{"formula": "trigonal ordered Hg0.5Zn0.5S", "sg": "#156", "case": "at 3 GPa", "xc": "DFT-LDA", "directionally averaged hole effective mass (harmonic mean) [m₀]": 0.175}